1. Ag2BeSiSe4 (#82), donors: 10, acceptors: 10, bias: 0.3: Kwant, on bands from HSE06 with spin-orbit coupling tunnelling current at a reverse bias of 0.3 V 2.7 log₁₀ of A/cm², tunnelling resistance at zero bias -2.4 log₁₀ of Ω cm², peak forward tunnelling current 0.8 log₁₀ of A/cm²